DFT results

PtCuZn₂ (P4/mmm, No. 123) was studied in r²SCAN, where its hull distance equals 14 meV/atom, its E_coh per atom equals 3.52 eV per atom, its total density of states (TDOS) at EF equals 0.33 per eV per atom, its unrenormalized Sommerfeld coefficient γ0 equals 3.08 mJ/(mol K²), its density equals 12.06 g/cm^3 and its energy of formation including the spin-orbit interaction equals -0.370 eV per atom. Ba2GaAmSe5 (P-1) was studied in r2SCAN+rVV10, where its hull distance equals 8 meV/atom, its E_coh per atom equals 4.44 eV per atom, its total density of states (TDOS) at EF equals 0.21 per eV per atom, its unrenormalized Sommerfeld coefficient γ0 equals 4.41 mJ/(mol K²), its density equals 6.14 g/cm^3 and its energy of formation including the spin-orbit interaction equals -1.826 eV per atom. Within r2SCAN+rVV10, K₂AgU₃Se₈ (Cm, No. 8) is found to have a hull distance of 63 meV/atom, an E_coh per atom of 4.51 eV per atom, a total density of states (TDOS) at EF of 0.11 per eV per atom, an unrenormalized Sommerfeld coefficient γ0 of 3.6 mJ/(mol K²), a density of 5.64 g/cm^3 and an energy of formation including the spin-orbit interaction of -1.338 eV per atom. Sr₄CaAl₉ (R3̄m, No. 166) was studied in r²SCAN, where its hull distance equals 28 meV/atom, its E_coh per atom equals 3.25 eV per atom, its total density of states (TDOS) at EF equals 0.43 per eV per atom, its unrenormalized Sommerfeld coefficient γ0 equals 14.3 mJ/(mol K²) and its density equals 3.02 g/cm^3.